First-principles data

[DD-r2SCANH with spin-orbit coupling] Ba4Sb2O [I4mm]: excess of the least direct gap over the band gap by DD-r2SCANH = 0.00 eV
[PET-OMat-S (machine-learned potential)] TaMoN2 [P-6m2]: volume = 10.6 Å³/atom
[AM05] GaBPSb [P3m1]: formation energy = -0.03 eV/atom
[DFT-HSE06] LuMg2TaO6 [Cm]: volume = 11.5 Å³/atom
[DFT-r2SCAN] CsSnCl3 [R3c]: magnetic moment = 0.00 μB/atom
[DFT-r2SCAN] BaAuP [P-6m2]: density = 7.84 g/cm³, cohesive energy = 3.98 eV/atom, states at Fermi level = 0.08 per eV per atom
[LAK] ScKO2 [No. 166] (remark: doubtful: it includes the strain energy of another functional's geometry): formation energy = -3.08 eV/atom
[MACE-MPA-0 (machine-learned potential)] HgBa2B2O6 [No. 166]: lowest optical phonon at the zone centre (negative if imaginary) = 55.25 cm⁻¹
[r2SCAN+rVV10] LiGa2BrCl6 [C2]: bulk modulus = 9 GPa
[vdW-DF-cx] half-Heusler NiScSb, biaxially strained by +2.25% in the (001) plane: volume = 19.2 Å³/atom
[PET-OMAD-S (machine-learned potential)] CrB-type CaSi [No. 63], biaxially strained by +0.8% in the (001) plane: lowest optical phonon at the zone centre (negative if imaginary) = 158.7 cm⁻¹
[r2SCAN+rVV10] RuAlCl7 [No. 2]: formation energy = -1.21 eV/atom